At the r2SCAN level, CaAlSiO4(OH) (P212121) (at 600 K) shows a κ<sub>L</sub> of 4.3 W/(m·K), a κ<sub>L</sub> (isotopically pure) of 4.3 W/(m·K), a phonon thermal conductivity for a grain size of 100 nm of 3.6 W/(m·K), a thermal diffusivity α (lattice only) of 1.2 mm²/s, a volumetric specific heat at constant volume of 3.62 MJ/(m³ K) and an anharmonic phonon linewidth as a percentage of phonon frequency (weighted by heat capacity) of 3.1. According to r²SCAN+U+rVV10, CdCl2-type NiCl<sub>2</sub> (T = 600 K) has a κ<sub>L</sub> of 4.9 W/(m·K), a κ<sub>L</sub> (isotopically pure) of 5.0 W/(m·K), a phonon thermal conductivity for a grain size of 100 nm of 4.2 W/(m·K), a thermal diffusivity α (lattice only) of 2.4 mm²/s, a volumetric specific heat at constant volume of 2.04 MJ/(m³ K) and an anharmonic phonon linewidth as a percentage of phonon frequency (weighted by heat capacity) of 3.1. At the r2SCAN level, Cu<sub>2</sub>Al<sub>2</sub>TeS<sub>3</sub> (C2) (T = 600 K) shows a κ<sub>L</sub> of 2.6 W/(m·K), a κ<sub>L</sub> (isotopically pure) of 2.6 W/(m·K), a phonon thermal conductivity for a grain size of 100 nm of 1.5 W/(m·K), a thermal diffusivity α (lattice only) of 1.3 mm²/s, a volumetric specific heat at constant volume of 1.97 MJ/(m³ K) and an anharmonic phonon linewidth as a percentage of phonon frequency (weighted by heat capacity) of 7.3. At the r²SCAN+U level, WMoF6 (R-3) (at 600 K) shows a κ<sub>L</sub> of 3.2 W/(m·K), a κ<sub>L</sub> (isotopically pure) of 3.2 W/(m·K), a phonon thermal conductivity for a grain size of 100 nm of 2.8 W/(m·K), a thermal diffusivity α (lattice only) of 1.2 mm²/s, a volumetric specific heat at constant volume of 2.77 MJ/(m³ K) and an anharmonic phonon linewidth as a percentage of phonon frequency (weighted by heat capacity) of 7.8. According to r2SCAN, SrBiSbO<sub>6</sub> (P-31c) (T = 300 K) has a κ<sub>L</sub> of 6.7 W/(m·K), a κ<sub>L</sub> (isotopically pure) of 6.7 W/(m·K), a phonon thermal conductivity for a grain size of 100 nm of 4.2 W/(m·K), a thermal diffusivity α (lattice only) of 3.2 mm²/s, a volumetric specific heat at constant volume of 2.10 MJ/(m³ K) and an anharmonic phonon linewidth as a percentage of phonon frequency (weighted by heat capacity) of 1.2. According to r2SCAN, CaMgSe<sub>2</sub> (R-3m) (T = 600 K) has a κ<sub>L</sub> of 2.7 W/(m·K), a κ<sub>L</sub> (isotopically pure) of 2.7 W/(m·K), a phonon thermal conductivity for a grain size of 100 nm of 2.3 W/(m·K), a thermal diffusivity α (lattice only) of 1.5 mm²/s, a volumetric specific heat at constant volume of 1.76 MJ/(m³ K) and an anharmonic phonon linewidth as a percentage of phonon frequency (weighted by heat capacity) of 5.9. At the r2SCAN level, ZrTi<sub>3</sub>N<sub>4</sub> (Pm-3m) (T = 600 K) (remark: metallic, and in good metals electrons carry most of the heat; by r2SCAN, their part is 33 W/(m K) at 300 K; the lattice part leaves out scattering by electrons, so may be too high) shows a κ<sub>L</sub> of 11 W/(m·K), a κ<sub>L</sub> (isotopically pure) of 11 W/(m·K), a phonon thermal conductivity for a grain size of 100 nm of 6.9 W/(m·K), a thermal diffusivity α (lattice only) of 2.8 mm²/s, a volumetric specific heat at constant volume of 3.76 MJ/(m³ K) and an anharmonic phonon linewidth as a percentage of phonon frequency (weighted by heat capacity) of 3.9. At the r2SCAN level, Si (C2/m) (T = 300 K) shows a κ<sub>L</sub> of 64 W/(m·K), a κ<sub>L</sub> (isotopically pure) of 66 W/(m·K), a phonon thermal conductivity for a grain size of 100 nm of 21 W/(m·K), a thermal diffusivity α (lattice only) of 40 mm²/s, a volumetric specific heat at constant volume of 1.58 MJ/(m³ K) and an anharmonic phonon linewidth as a percentage of phonon frequency (weighted by heat capacity) of 0.34. Measurements on Si (diamond, Fd-3m) find a thermal conductivity of 1.5 W/(cm K), or 150 W/(m K). At the r²SCAN+rVV10 level, La<sub>3</sub>AlS<sub>6</sub> (Cmc2<sub>1</sub>) (T = 300 K) shows a lattice contribution to the thermal conductivity parallel to a of 3.3 W/(m·K), a lattice thermal conductivity along [010] of 2.8 W/(m·K) and a LTC along the c-axis of 3.9 W/(m·K). At the r2SCAN level, YVS<sub>3</sub> (Pnma) (T = 600 K) shows a lattice contribution to the thermal conductivity parallel to a of 1.8 W/(m·K), a lattice thermal conductivity along [010] of 1.5 W/(m·K) and a LTC along the c-axis of 1.4 W/(m·K). At the r2SCAN level, double perovskite Ca<sub>2</sub>ScNbO<sub>6</sub> (T = 600 K) shows a lattice contribution to the thermal conductivity parallel to a of 2.9 W/(m·K), a lattice thermal conductivity along [010] of 2.7 W/(m·K) and a LTC along the c-axis of 2.9 W/(m·K). At the r2SCAN level, CuGeON (Pmc2<sub>1</sub>) (T = 600 K) shows a lattice contribution to the thermal conductivity parallel to a of 12 W/(m·K), a lattice thermal conductivity along [010] of 9.9 W/(m·K) and a LTC along the c-axis of 10 W/(m·K). At the r²SCAN+rVV10 level, CsErZnSe<sub>3</sub> (Cmcm) (T = 300 K) shows a lattice contribution to the thermal conductivity parallel to a of 2.7 W/(m·K), a lattice thermal conductivity along [010] of 0.71 W/(m·K) and a LTC along the c-axis of 1.5 W/(m·K). According to r²SCAN+U, MgVO<sub>2</sub> (Fd-3m) (T = 600 K) has a κ<sub>L</sub> of 14 W/(m·K), a κ<sub>L</sub> (isotopically pure) of 14 W/(m·K), a phonon thermal conductivity for a grain size of 100 nm of 8.4 W/(m·K), a thermal diffusivity α (lattice only) of 3.6 mm²/s, a volumetric specific heat at constant volume of 3.98 MJ/(m³ K) and an anharmonic phonon linewidth as a percentage of phonon frequency (weighted by heat capacity) of 1.6. According to r2SCAN, Zr<sub>2</sub>N<sub>2</sub>Se (P6<sub>3</sub>/mmc) (T = 300 K) has a lattice contribution to the thermal conductivity parallel to a of 21 W/(m·K), a lattice thermal conductivity along [010] of 21 W/(m·K) and a LTC along the c-axis of 12 W/(m·K). At the r2SCAN level, Sr<sub>3</sub>BiAlO<sub>6</sub> (P2<sub>1</sub>/c) (T = 300 K) shows a lattice contribution to the thermal conductivity parallel to a of 3.8 W/(m·K), a lattice thermal conductivity along [010] of 2.7 W/(m·K) and a LTC along the c-axis of 3.9 W/(m·K). At the r2SCAN level, 6H-perovskite Ba<sub>3</sub>ZrIr<sub>2</sub>O<sub>9</sub> (T = 600 K) shows a κ<sub>L</sub> of 2.4 W/(m·K), a κ<sub>L</sub> (isotopically pure) of 2.4 W/(m·K), a phonon thermal conductivity for a grain size of 100 nm of 2.0 W/(m·K), a thermal diffusivity α (lattice only) of 0.86 mm²/s, a volumetric specific heat at constant volume of 2.80 MJ/(m³ K) and an anharmonic phonon linewidth as a percentage of phonon frequency (weighted by heat capacity) of 3.1. According to r2SCAN, LuYO<sub>2</sub>(O<sub>2</sub>) (Cm) (T = 600 K) has a lattice contribution to the thermal conductivity parallel to a of 8.1 W/(m·K), a lattice thermal conductivity along [010] of 7.6 W/(m·K) and a LTC along the c-axis of 5.7 W/(m·K). At the r²SCAN+rVV10 level, Cd<sub>5</sub>SeS<sub>4</sub> (R3m) (T = 300 K) shows a lattice contribution to the thermal conductivity parallel to a of 6.7 W/(m·K), a lattice thermal conductivity along [010] of 6.7 W/(m·K) and a LTC along the c-axis of 5.1 W/(m·K). At the r²SCAN+rVV10 level, CdIn<sub>4</sub>P<sub>4</sub>S (R3m) (T = 600 K) shows a κ<sub>L</sub> of 8.2 W/(m·K), a κ<sub>L</sub> (isotopically pure) of 8.2 W/(m·K), a phonon thermal conductivity for a grain size of 100 nm of 4.4 W/(m·K), a thermal diffusivity α (lattice only) of 5.1 mm²/s, a volumetric specific heat at constant volume of 1.59 MJ/(m³ K) and an anharmonic phonon linewidth as a percentage of phonon frequency (weighted by heat capacity) of 1.4.